Q: What does SevenNet-0 (machine-learned potential) give for Sr₄Hf₃ZrO₁₂ (space group P4/m)?
A: The cell volume V is 280.8 Å³, the number of atoms in the cell is 20 and the volume per atom is 14.04 Å³.

Q: What does PET-OMAD-S (machine-learned potential) give for B1 AlAs?
A: The unit-cell volume is 144.1 Å³, the number of atoms in the cell is 8 and the volume per atom is 18.01 Å³.

Task: estimate the r²SCAN result for LaTa2O6 (space group C2/m).
Answer: volume of the conventional unit cell (18 atoms) 256.0 Å³

Task: estimate the r²SCAN+rVV10 result for Tl4SnSe2S2 (space group Cc).
Answer: volume of the conventional unit cell (Z = 4) 1066 Å³

Q: What does r²SCAN give for Mg₂Sc₃Zr (space group P4/mmm)?
A: The unit cell volume (6 atoms) is 142.1 Å³.

Q: What does vdW-DF give for AsTe2 (space group C2/m)?
A: The unit cell volume (24 atoms) is 898.8 Å³.

Task: estimate the PET-OMat-S (machine-learned potential) result for ordered Hf₀.₅Zr₀.₅O₂ (space group P2₁/c).
Answer: cell volume V 154.6 Å³ and number of atoms in the cell 12

Q: What does vdW-DF3-opt2 give for Nb₂SiS₄F₃ (space group R3m)?
A: The unit cell volume (hexagonal axes, Z = 6) is 1184 Å³.

Task: estimate the PBEsol result for La₂RhAu (space group R3m).
Answer: unit-cell volume (hexagonal axes) 320.4 Å³ and number of formula units Z 3

Q: What does r²SCAN+D3(BJ) give for CsK₂P (space group Fm3̄m)?
A: The conventional cell volume is 516.2 Å³ and the number of formula units Z is 4.

Task: estimate the LDA result for La₃Y (space group Pm3̄m).
Answer: cell volume V (4 atoms) 127.3 Å³

Task: estimate the SevenNet-l3i5 (machine-learned potential) result for PbSrCrBiSe₆ (space group F4̄3m).
Answer: volume of the unit cell (40 atoms) 1145 Å³ and volume per atom 28.63 Å³

Task: estimate the PET-MAD-S 1.6 (machine-learned potential) result for SrCaPt₂Cd (space group Imm2).
Answer: conventional cell volume (Z = 2) 236.5 Å³

Q: What does r²SCAN give for MgGeAs₂ (space group I4̄2d)?
A: The cell volume is 394.2 Å³ and the number of atoms in the cell is 16.

Task: estimate the r²SCAN+D3(BJ) result for Ag₂AuSn (space group Pm).
Answer: unit cell volume (Z = 2) 147.6 Å³ and volume per atom 18.46 Å³

Q: What does r²SCAN give for Ru2PdAl3 (space group Cmmm)?
A: The unit-cell volume is 161.3 Å³, the number of atoms in the cell is 12 and the volume per atom is 13.44 Å³.